| Crystal | Symmetry | Method | Reflectance trough wavelength [nm] | Reflectivity at the bottom of the spectral dip [%] |
|---|---|---|---|---|
| orthorhombic Au5Ca6Sb | Immm, no. 71 | r²SCAN | 440 | 40 |
| Ca3Ni2Ge7 | Cmmm | r²SCAN | 460 | 48 |
| Ba4Au | Pm-3m | r²SCAN | 460 | 54 |
| Ba2Mg3In5 | P-4m2 | r²SCAN | 440 | 53 |
| Sr2PdAu3As4 | P-4m2 | r²SCAN | 540 | 35 |
| MgPdGa4 | Cmcm | r²SCAN | 690 | 70 |
| Mn5Si3-type pentaniobium trisilicide | - | r²SCAN | 450 | 49 |
| trigonal TaTe4Ti | P-3m1, no. 164 | r2SCAN+rVV10 | 470 | 31 |
| orthorhombic Cu3La2Pt | Pmm2, no. 25 | r²SCAN | 580 | 40 |
| cubic MoNi3Te4 | P-43m, no. 215 | r²SCAN | 470 | 37 |
| V4GaAl4 | I4/mmm | r²SCAN | 670 | 50 |
| tetragonal Cu13Mg3 | P4mm, no. 99 | r²SCAN | 440 | 45 |
| tetragonal As2GeLa4 | I-42d, no. 122 | r2SCAN+rVV10 | 600 | 31 |
| Mg15Zr | P-6m2 | r²SCAN | 550 | 77 |
| tetragonal AgAs4Sn5 | I4/mmm, no. 139 | r²SCAN | 670 | 72 |
| hexagonal CMgSc3 | P63/mmc, no. 194 | r²SCAN | 470 | 37 |